Computed values

At the r2SCAN level, SrCo2Ga2B (P4/mmm, No. 123) shows an interband ε2 (3 eV) of 13 and an interband ε2 (5 eV) of 7.5.
According to r2SCAN, YRhSn2 (Cmcm, No. 63) has an interband ε2 (3 eV) of 14 and an interband ε2 (5 eV) of 10.
According to r2SCAN, rock salt holmium monoselenide (Fm-3m, No. 225) has an interband ε2 (0.5 eV) of 4.7, an interband ε2 (0.75 eV) of 2.4, an interband ε2 (1 eV) of 2.2, an interband ε2 (1.25 eV) of 2.0, an interband ε2 (1.5 eV) of 1.8 and an interband ε2 (2 eV) of 1.5.
According to r2SCAN, Au2CuAl (P4/mmm) has an interband ε2 (0.5 eV) of 36, an interband ε2 (0.75 eV) of 18, an interband ε2 (1 eV) of 14, an interband ε2 (1.25 eV) of 12, an interband ε2 (1.5 eV) of 6.9 and an interband ε2 (2 eV) of 10.
At the r2SCAN level, Zr4CN3 (R-3m, No. 166) shows an interband ε2 (0.5 eV) of 41, an interband ε2 (0.75 eV) of 28, an interband ε2 (1 eV) of 7.9, an interband ε2 (1.25 eV) of 3.5, an interband ε2 (1.5 eV) of 1.9 and an interband ε2 (2 eV) of 1.1.
According to r2SCAN, Hf3Rh2CuZn3 (P-62m, No. 189) has an interband ε2 (0.5 eV) of 116, an interband ε2 (0.75 eV) of 66, an interband ε2 (1 eV) of 39, an interband ε2 (1.25 eV) of 27, an interband ε2 (1.5 eV) of 22 and an interband ε2 (2 eV) of 18.
At the r2SCAN level, ScNiB4 (I4/mmm, No. 139) shows an interband ε2 (0.5 eV) of 49, an interband ε2 (0.75 eV) of 39, an interband ε2 (1 eV) of 25, an interband ε2 (1.25 eV) of 23, an interband ε2 (1.5 eV) of 20 and an interband ε2 (2 eV) of 19.
According to r2SCAN, Sc2CrAl3 (P63/mmc, No. 194) has an interband ε2 (3 eV) of 12 and an interband ε2 (5 eV) of 10.
At the r2SCAN+rVV10 level, CuPtSe4 (C2/m, No. 12) shows an interband ε2 (3 eV) of 10 and an interband ε2 (5 eV) of 4.7.
At the r2SCAN level, Cu7ZnAl4 (P-1, No. 2) shows an interband ε2 (0.5 eV) of 73, an interband ε2 (0.75 eV) of 33, an interband ε2 (1 eV) of 16, an interband ε2 (1.25 eV) of 15, an interband ε2 (1.5 eV) of 21 and an interband ε2 (2 eV) of 23.
According to r2SCAN, ScHfRuIr (F-43m, No. 216) has an interband ε2 (0.5 eV) of 61, an interband ε2 (0.75 eV) of 46, an interband ε2 (1 eV) of 38, an interband ε2 (1.25 eV) of 38, an interband ε2 (1.5 eV) of 37 and an interband ε2 (2 eV) of 16.
At the r2SCAN level, AgIn5Ga4 (P4/mmm, No. 123) shows an interband ε2 (3 eV) of 4.9 and an interband ε2 (5 eV) of 1.3.
According to r2SCAN, Ca3Zn3Ga2 (Cmcm) has an interband ε2 (3 eV) of 8.4 and an interband ε2 (5 eV) of 4.6.
At the r2SCAN level, BaSr4Nb5O15 (P4/mmm, No. 123) shows an interband ε2 (0.5 eV) of 1.2, an interband ε2 (0.75 eV) of 0.32, an interband ε2 (1 eV) of 0.13, an interband ε2 (1.25 eV) of 0.07, an interband ε2 (1.5 eV) of 0.03 and an interband ε2 (2 eV) of 0.01.
At the r2SCAN level, dimolybdenum nitride (R-3m, No. 166) shows an interband ε2 (3 eV) of 30 and an interband ε2 (5 eV) of 14.
At the r2SCAN level, Sr5In2Al3Sn (P-6m2, No. 187) shows an interband ε2 (3 eV) of 12 and an interband ε2 (5 eV) of 4.8.
At the r2SCAN level, Ca2PtAu3Sn4 (P-4m2, No. 115) shows an interband ε2 (3 eV) of 12 and an interband ε2 (5 eV) of 6.2.
At the r2SCAN level, La2Ni3PdGa4 (P-4m2, No. 115) shows an interband ε2 (3 eV) of 11 and an interband ε2 (5 eV) of 6.8.
According to r2SCAN, Y4Mg3Rh2 (P2/m, No. 10) has an interband ε2 (3 eV) of 8.6 and an interband ε2 (5 eV) of 5.2.
At the r2SCAN level, Sr3Ca2Rh2 (C2/m, No. 12) shows an interband ε2 (3 eV) of 6.9 and an interband ε2 (5 eV) of 2.7.
At the r2SCAN level, Ca2Ag5Al5 (Pmmm, No. 47) shows an interband ε2 (0.5 eV) of 90, an interband ε2 (0.75 eV) of 44, an interband ε2 (1 eV) of 22, an interband ε2 (1.25 eV) of 14, an interband ε2 (1.5 eV) of 15 and an interband ε2 (2 eV) of 19.
According to r2SCAN, Nb5Ge (Cmmm, No. 65) has an interband ε2 (3 eV) of 20 and an interband ε2 (5 eV) of 15.
At the r2SCAN+rVV10 level, CaIn2Sb2 (R-3m, No. 166) shows an interband ε2 (3 eV) of 22 and an interband ε2 (5 eV) of 7.4.
At the r2SCAN level, MnCo (Pm-3m, No. 221) shows an interband ε2 (3 eV) of 27 and an interband ε2 (5 eV) of 5.8.
At the r2SCAN+rVV10 level, NaAg2PtBr8 (P2/m) shows an interband ε2 (0.5 eV) of 7.6, an interband ε2 (0.75 eV) of 1.5, an interband ε2 (1 eV) of 0.90, an interband ε2 (1.25 eV) of 1.3, an interband ε2 (1.5 eV) of 1.9 and an interband ε2 (2 eV) of 2.5.
According to r2SCAN, Pu5Ir3 (I4/mcm, No. 140) has an interband ε2 (3 eV) of 19 and an interband ε2 (5 eV) of 11.
At the r2SCAN level, MoRh4 (I4/m, No. 87) shows an interband ε2 (0.5 eV) of 204, an interband ε2 (0.75 eV) of 124, an interband ε2 (1 eV) of 96, an interband ε2 (1.25 eV) of 74, an interband ε2 (1.5 eV) of 63 and an interband ε2 (2 eV) of 42.
According to r2SCAN, SrRuGa3 (C2/m, No. 12) has an interband ε2 (3 eV) of 17 and an interband ε2 (5 eV) of 8.6.
At the r2SCAN level, LaRh3Sb (Imma, No. 74) shows an interband ε2 (3 eV) of 14 and an interband ε2 (5 eV) of 7.9.
At the r2SCAN level, SrRh4Sn6 (I-42m, No. 121) shows an interband ε2 (3 eV) of 17 and an interband ε2 (5 eV) of 8.5.
According to r2SCAN, Ta2Cr3Co (R-3m) has an interband ε2 (3 eV) of 21 and an interband ε2 (5 eV) of 11.
At the r2SCAN+rVV10 level, La4Bi2N2S (C2/m, No. 12) shows an interband ε2 (0.5 eV) of 3.2, an interband ε2 (0.75 eV) of 3.3, an interband ε2 (1 eV) of 3.9, an interband ε2 (1.25 eV) of 3.1, an interband ε2 (1.5 eV) of 3.1 and an interband ε2 (2 eV) of 4.2.